Computed values

When F substituting for O in Cd2B2O5 (space group P-1) (Wyckoff position 2i (0.26, 0.29, 0.52), at the chemical potential limit that most favours the defect) is calculated with r²SCAN with HSE06 band edges, the energy of defect formation with the Fermi level at the gap centre is 0.23 eV.
We ran r²SCAN with HSE06 band edges on the Sc vacancy in Sc2WO6 (space group P42/mnm) (optimal growth conditions for forming the defect) and found that its energy of defect formation with the Fermi level at the gap centre is 1.87 eV.
When Li substituting for Zn in ordered ZnTe0.75Se0.25 (space group P-43m) (optimal growth conditions for forming the defect) is calculated with r²SCAN+rVV10 with HSE06 band edges, the energy of defect formation with the Fermi level at the gap centre is 0.01 eV.
We ran r²SCAN with HSE06 band edges on C substituting for B in YWB4 (space group Pbam) (4h site at (0.13, 0.97, 0.5), under the most favorable growth conditions for the defect) and found that its energy of defect formation with the Fermi level at the gap centre is 0.83 eV.
When F on O's site in C12H6Li2O4 (space group P21/c) (site 4e at 0.1 0.67 0.57, in equilibrium with the phases into which the crystal would decompose) is calculated with r²SCAN+rVV10 with HSE06 band edges (remark: further charges may be stable), the energy of defect formation with the Fermi level at the gap centre is 2.29 eV.
We ran r²SCAN+rVV10 with HSE06 band edges on La on the Sb site in LaSb3Te6 (space group P21/m) (2e site at (0.95, 0.25, 0.69), most favorable growth conditions for the defect) and found that its energy of defect formation with the Fermi level at the gap centre is 0.44 eV.
We ran r²SCAN with HSE06 band edges on O on N's site in β-Ge3N4 (space group P63/m) (site 2c at 1/3 2/3 0.25, in equilibrium with the phases into which the crystal would decompose) and found that its energy of defect formation with the Fermi level at the gap centre is 0.32 eV.
When interstitial H in CaCuP (space group P63/mmc) (in the growth that favours it most) is calculated with r²SCAN with HSE06 band edges, the energy of defect formation with the Fermi level at the gap centre is 0.72 eV.
We ran r²SCAN with HSE06 band edges on N on S's site in pyrite-type RuS2 (space group Pa-3) (in the growth that favours it most) and found that its energy of defect formation with the Fermi level at the gap centre is 3.17 eV.
We ran r²SCAN with HSE06 band edges on a H interstitial in β-SrCN2 (optimal growth conditions for forming the defect) and found that its energy of defect formation with the Fermi level at the gap centre is 1.80 eV.
We ran r²SCAN with HSE06 band edges on Li on Cd's site in Cd3BeS4 (space group P-43m) (in the growth that favours it most) and found that its energy of defect formation with the Fermi level at the gap centre is 0.17 eV.
We ran r²SCAN with HSE06 band edges on Ho substituting for Ba in Ba2Ti4O9F2 (space group C2/m) (optimal growth conditions for forming the defect) (remark: further charges may be stable) and found that its energy of defect formation with the Fermi level at the gap centre is -0.79 eV.
When a H interstitial in CsErZnSe3 (space group Cmcm) (optimal growth conditions for forming the defect) is calculated with r²SCAN+rVV10 with HSE06 band edges, the energy of defect formation with the Fermi level at the gap centre is 2.10 eV.
When the O vacancy in KScO2 (space group R-3m) (optimal growth conditions for forming the defect) is calculated with r²SCAN with HSE06 band edges (remark: further charges may be stable), the energy of defect formation with the Fermi level at the gap centre is 0.72 eV.
We ran r²SCAN with HSE06 band edges on the Zr vacancy in Ca2Zr3O8 (space group C2/m) (under growth conditions most conducive to the defect, on the 2a site at (0, 0, 0)) and found that its energy of defect formation with the Fermi level at the gap centre is 3.55 eV.
When Li substituting for Hg in MgHg2Se3 (space group Imm2) (optimal growth conditions for forming the defect) is calculated with r²SCAN+rVV10 with HSE06 band edges, the energy of defect formation with the Fermi level at the gap centre is 0.40 eV.
We ran r²SCAN+rVV10 with HSE06 band edges on F substituting for Se in InSiSe3 (space group C2/m) (Wyckoff position 4i (0.31, 0, 0.39), at the chemical potential limit that most favours the defect) and found that its energy of defect formation with the Fermi level at the gap centre is 0.62 eV.
We ran r²SCAN+rVV10 with HSE06 band edges on Se on Te's site in Cu2Al2Te3Se (space group C2) (site 4c at 0.25 0.74 0.76, in the growth that favours it most) and found that its energy of defect formation with the Fermi level at the gap centre is 0.05 eV.
When the Mg vacancy in dolomite-type MgSn(BO3)2 (optimal growth conditions for forming the defect) is calculated with r²SCAN with HSE06 band edges (remark: further charges may be stable), the energy of defect formation with the Fermi level at the gap centre is 2.97 eV.
When Sb on Ge's site in Cu2HgGeSeS3 (space group Cm) (in the growth that favours it most) is calculated with r²SCAN with HSE06 band edges, the energy of defect formation with the Fermi level at the gap centre is 1.07 eV.
We ran r²SCAN with HSE06 band edges on F substituting for S in Ag4CdSi2S7 (space group Cc) (under growth conditions most conducive to the defect, on the 4a site at (0.39, 0.2, 0.62)) and found that its energy of defect formation with the Fermi level at the gap centre is 1.12 eV.
When Li on the Ta site in beta-Li3TaO4 (optimal growth conditions for forming the defect) is calculated with r²SCAN with HSE06 band edges, the energy of defect formation with the Fermi level at the gap centre is 1.98 eV.
When Mg on the Ba site in double perovskite Ba2MgWO6 (space group Fm-3m) (optimal growth conditions for forming the defect) is calculated with r²SCAN with HSE06 band edges, the energy of defect formation with the Fermi level at the gap centre is 1.96 eV.
We ran r²SCAN with HSE06 band edges on the F vacancy in Ba5V3O12F apatite (optimal growth conditions for forming the defect) and found that its energy of defect formation with the Fermi level at the gap centre is -1.15 eV.
When the Te vacancy in W2MoTe2Se4 (space group P-6m2) (optimal growth conditions for forming the defect) is calculated with r²SCAN+rVV10 with HSE06 band edges, the energy of defect formation with the Fermi level at the gap centre is 1.57 eV.
When Se on Sb's site in anti-Ruddlesden-Popper Ca4Sb2O (space group I4/mmm) (in the growth that favours it most) is calculated with r²SCAN+rVV10 with HSE06 band edges, the energy of defect formation with the Fermi level at the gap centre is 0.02 eV.
We ran r²SCAN with HSE06 band edges on the O vacancy in Ba2PdO3 (space group Immm) (defect at 2d (0.5, 0, 0.5), synthesis conditions under which it forms most readily) (remark: further charges may be stable; The perfect crystal gains by a distortion that a defect or a carrier set off in another calculation, so it is probably unstable at 0 K, and these numbers are for the undistorted form) and found that its energy of defect formation with the Fermi level at the gap centre is 0.69 eV.
When a H interstitial in Li5TaO5 (space group C2/m) (optimal growth conditions for forming the defect) is calculated with r²SCAN with HSE06 band edges, the energy of defect formation with the Fermi level at the gap centre is 0.78 eV.
When P substituting for Si in Cu2ZnSiTe3S (space group Cm) (optimal growth conditions for forming the defect) is calculated with r²SCAN with HSE06 band edges, the energy of defect formation with the Fermi level at the gap centre is 1.83 eV.
We ran r²SCAN with HSE06 band edges on Br on the Se site in Cs3B6H12Se4Br (space group P63mc) (2b position, fractional coordinates 1/3, 2/3, 0.28, at the chemical potentials of the compound's decomposition products) and found that its energy of defect formation with the Fermi level at the gap centre is 1.88 eV.
We ran r²SCAN+rVV10 with HSE06 band edges on Sr vacancy in Ba2Sr3As4 (space group P21/c) (site 2a at 0 0 0, in the growth that favours it most) (remark: further charges may be stable) and found that its energy of defect formation with the Fermi level at the gap centre is 0.81 eV.
When Li substituting for Mg in inverse spinel Mg2SnO4 (space group Imma) (4e site at (0, 0.25, 0.64), most favorable growth conditions for the defect) is calculated with r²SCAN with HSE06 band edges (remark: further charges may be stable), the energy of defect formation with the Fermi level at the gap centre is 1.08 eV.